Calculated properties

Compound, Symmetry, System, Functional, Remark, Result
SnGe3STe3, Pm, -, HSE06, -, volume 27.8 Å³ per atom
monoclinic ZrTaNb4, No. 12, -, r2SCAN, -, elastic constant (C46) -5.6 GPa
orthorhombic BeMgCdSSe2, No. 25, 1 + 1 superlattice, PET-OMat-S (machine-learned potential), -, volume 23.1 Å³ per atom
Sb2OSe2, C2/m, electrons, r2SCAN with spin–orbit coupling, "The undoped crystal's own electrons and holes change the coefficient by 10 μV/K or more up to 10¹⁸ per cm³ at 900 K, and the second set's often at heavier doping and lower temperature too. Those values hang on the gap, and on giving electrons and holes the same relaxation time. r2SCAN usually makes a gap too narrow. HSE06 gives these bands a gap of 1.35 eV", Seebeck coefficient at 300 K (doping 1e+18 per cm³) -528 μV/K; Seebeck coefficient at 300 K (doping 1e+19 per cm³) -334 μV/K; Seebeck coefficient at 300 K (doping 1e+20 per cm³) -159 μV/K; Seebeck coefficient at 300 K (doping 1e+21 per cm³) -15 μV/K
BaTeS3, Pnma, electrons, r2SCAN with spin–orbit coupling, -, highest power factor over relaxation time (300 K) 8.9 ×10¹⁰ W/(m K² s); highest power factor over relaxation time (600 K) 16 ×10¹⁰ W/(m K² s); highest power factor over relaxation time (900 K) 22 ×10¹⁰ W/(m K² s)
Pt3Ta deposited on amorphous HfSiO4, -, -, r2SCAN, a learned potential made the glass, work function of the parted electrode 4.830 eV; unrelaxed work of separation 0.964 J/m²
HfNbV2C4, P2/m, -, HSE06, doubtful: it includes the strain energy of another functional's geometry, formation energy -0.64 eV per atom
orthorhombic BaMoO4, No. 63, -, G0W0+BSE, -, binding energy of the lowest direct exciton 2.160 eV; energy of the lowest bright exciton 4.647 eV; refractive index at 589 nm with excitons 1.807
monoclinic Mg3ZnGa4, No. 12, -, r2SCAN, -, resistivity times mean free path along worst axis 14.2 ×10⁻¹⁶ Ω m²
VSi2 in contact with AlGaSb2(001), -, -, r2SCAN with HSE06 band edges, this method failed a lab check: a barrier's change between two contacts on one III–V crystal; this method failed a lab check: a barrier's change between two nitrides or other such compounds on Si or Ge, electron barrier 0.659 eV; hole barrier 0.189 eV
NaMgMnCl6, C2/c, -, r2SCAN+U, -, quadrupole coupling size (Mg) 4.51 MHz; highest NQR line (Mg) 1.33 MHz; field gradient Vzz (Mn) -4.43 ×10²¹ V/m²; field gradient's asymmetry (Mn) 0.00; quadrupole coupling size (Mn) 35.3 MHz; highest NQR line (Mn) 10.6 MHz
hexagonal YMgPd, No. 189, -, r2SCAN, -, colour CIELAB (L*) 82; colour CIELAB (a*) -4; colour CIELAB (b*) 14; colour CIELAB (C*) 15